According to r²SCAN+rVV10, rhombohedral HoTlS₂ in R3̄m (remark: 4f levels left out) has an E_above_hull of 0.0 meV per atom, a crystallographic density Dx of 7.09 g/cm3 and a SOC-corrected formation energy of -1.704 eV atom⁻¹.

According to MS0, tetragonal Au₂ZrSr in P4/mmm (using the SrZrPd₂ cell parameters) (remark: doubtful) has a mean Fermi velocity ⟨vF⟩ of 3.805 10⁵ m/s.

According to r²SCAN+rVV10, rhombohedral Y₃La₄SrTe₈ in R3̄m has a wavelength at the reflectance minimum of 500 nm and a minimum reflectance of the dip of 9 %.

According to PBEsol, trigonal SnPb₅Se₆ in P3̄m1 ((112̄0) plane strained biaxially by +3%) has an energy relative to the unstrained structure of 14.64 meV per atom and a mean in-plane stress σ∥ (positive = tensile) of 2.703 GPa.